Q: What does BEEF-vdW give for Ni$_{2}$Sn in P6$_{3}$/mmc?
A: The conventional cell volume is 85.98 Å³, the number of formula units Z is 2 and the volume per atom is 14.33 Å³.

Task: estimate the PET-OMat-S (machine-learned potential) result for RbYTe2 in R3m.
Answer: conventional cell volume (hexagonal axes) 458.3 Å³, number of formula units Z 3 and volume per atom 38.19 Å³

Task: estimate the r²SCAN+rVV10 result for Zn(SeCN)2 in I-4.
Answer: conventional cell volume 556.9 Å³ and number of formula units Z 4

Q: What does r²SCANh give for KNO$_{2}$ in Cm?
A: The conventional cell volume (8 atoms) is 144.2 Å³.

Q: What does r2SCAN meta-GGA give for LiRaIr in P6$_{3}$/mmc?
A: The conventional cell volume is 148.0 Å³, the number of atoms in the cell is 6 and the volume per atom is 24.67 Å³.

Task: estimate the PET-MAD-S 1.6 (machine-learned potential) result for HfTiNb$_{2}$Ge$_{2}$ in I4mm.
Answer: conventional cell volume 212.2 Å³ and number of atoms in the cell 12

Q: What does HSE06 hybrid DFT give for Cu$_{3}$InTiSe$_{4}$ in P-43m?
A: The conventional cell volume (9 atoms) is 223.9 Å³.

Task: estimate the DFT (PBE) result for MgZn$_{4}$S$_{5}$ in R3m.
Answer: conventional cell volume (hexagonal axes) 623.0 Å³ and number of formula units Z 3

Task: estimate the r2SCAN meta-GGA result for Sr$_{2}$CoCuP$_{2}$ in P-6m2.
Answer: conventional cell volume (Z = 1) 124.7 Å³ and volume per atom 20.78 Å³

Q: What does revTPSS give for ZrTa2Nb3 in P4/mmm?
A: The conventional cell volume (Z = 1) is 110.6 Å³.

Q: What does r2SCAN meta-GGA give for Th$_{2}$Be$_{2}$AlSi in Imm2?
A: The conventional cell volume (Z = 2) is 240.7 Å³ and the volume per atom is 20.06 Å³.

Q: What does DFT-LDA give for Cu$_{2}$STe in P-4m2?
A: The conventional cell volume is 79.40 Å³ and the number of formula units Z is 1.